First-principles data

Compound & Symmetry & System & Method & Result \\
\hline
AlNi$_6$Si & No. 123 & - & r2SCAN & zz component of the Al electric-field-gradient tensor in its principal axis system -0.14 ×10²¹ V/m²; quadrupole asymmetry parameter for aluminum 0.00; magnitude of the Al quadrupole coupling constant 0.483 MHz; highest ν$_{NQR}$(Al) 0.145 MHz; zz component of the Si electric-field-gradient tensor in its principal axis system -0.17 ×10²¹ V/m²; quadrupole asymmetry parameter for silicon 0.00 \\
HgAg$_2$GeTe$_2$S$_2$ & No. 5 & - & r²SCAN+rVV10 & formation energy relative to the convex hull 47 meV atom⁻¹; cohesive energy (E$_{coh}$) 2.96 eV atom⁻¹; crystallographic density D$_x$ 6.34 g/cm3; energy of formation including the spin-orbit interaction -0.173 eV atom⁻¹ \\
UCs$_2$I$_5$Br & No. 8 & - & HSE06 & highest U on-site moment magnitude within atom-centered spheres 1.95 μ_B \\
Al$_5$GaPAs$_5$ & No. 156 & (0001)-plane biaxial strain: +2.4%, cell clamped out of plane & PET-OMAD-S (machine-learned potential) & strain energy 13.43 meV atom⁻¹; average in-plane normal stress (+ tensile, − compressive) 3.761 GPa \\
LaB2O4Cl & P-1 & at 600 K & r2SCAN & phonon frequency below which 50% of the heat is carried for a grain size of 100 nm 447 cm⁻¹; phonon frequency below which 90% of the heat is carried for a grain size of 100 nm 969 cm⁻¹ \\
Ga$_3$In$_5$P$_6$Sb$_2$ & No. 42 & neutral Sb monovacancy, 32-site supercell, all Δμ = 0 relative to the elemental phases & PET-OMat-S+D3(BJ) (machine-learned potential) & defect formation energy 2.29 eV \\
Sc6Ge2SbS3 & C2/m & - & r2SCAN & Sc 3d electron count per atom (filled states) 1.8; centre of gravity of the occupied Sc 3d states with respect to the Fermi energy -2.79 eV; Ge 4s electron count per atom (filled states) 1.4; centre of gravity of the occupied Ge 4s states with respect to the Fermi energy -8.46 eV; Ge 4p electron count per atom (filled states) 3.4; centre of gravity of the occupied Ge 4p states with respect to the Fermi energy -1.98 eV \\
wurtz-stannite Cu$_2$MgSiSe$_4$ & - & -2.4% [010] uniaxial strain & r²SCAN+D3(BJ)-ATM & strain energy 2.698 meV atom⁻¹; tension-positive uniaxial stress -1.647 GPa \\
Ga$_2$Cu$_2$Te$_3$S & No. 5 & Cu-site Fe & the study of a defect (r²SCAN+rVV10, along one configuration coordinate) & FWHM of the defect emission band at 300 K 0.20 eV; Huang-Rhys factor of the defect 6.5 \\
(0001) CoMgO$_3$ surface & No. 148 & 9.0 Å thick layer & PBEsol & surface formation energy 0.80 J m⁻² \\
NbCuP2 & Pnma & - & r2SCAN & DOS at the Fermi level 0.36 per eV per atom \\
Ba$_2$GeSb$_4$S$_{10}$ & No. 135 & - & r²SCAN+rVV10 & largest phonon frequency in the Brillouin zone 402 cm⁻¹; mean vibrational frequency 176 cm⁻¹; Θ$_D$ from the first moment of the phonon DOS 337 K; maximum phonon gap 53 cm⁻¹; zero-point vibrational energy 32.7 meV atom⁻¹; mass-specific isochoric heat capacity at 298 K 0.340 J/(g K) \\